Computed values

crystal & symmetry & method & remark & result \\
\hline
HgBi$_{2}$F$_{8}$ & No. 12 & PBEsol & - & volume of the conventional unit cell (22 atoms) 338.7 Å³ \\
In2SSe2 & Imm2 & PBEsol & - & volume of the conventional unit cell (10 atoms) 275.4 Å³; volume per atom 27.54 Å³ \\
Sc$_{2}$ZrWOs$_{4}$ & No. 123 & r2SCAN & - & volume of the conventional unit cell 130.1 Å³; number of atoms in the cell 8; volume per atom 16.26 Å³ \\
LiAgZnBr4 & I-4 & LDA & - & volume of the conventional unit cell (Z = 2) 355.2 Å³ \\
NbRuBi & No. 139 & r2SCAN+rVV10 & - & volume of the conventional unit cell 262.2 Å³; number of formula units Z 4 \\
FeMn$_{2}$Pt$_{2}$Ni$_{4}$ & No. 71 & HSE06 & not the ground state; doubtful: it relaxed to a cell whose proportions differ from the given one's by over 8% & volume of the conventional unit cell (Z = 2) 241.2 Å³ \\
Bi$_{3}$TiAl$_{2}$O$_{9}$ & No. 164 & PBEsol & - & volume of the conventional unit cell (Z = 1) 167.0 Å³ \\
boron antimonide & No. 136 & PBEsol+D3(BJ) & - & volume of the conventional unit cell (Z = 4) 147.4 Å³ \\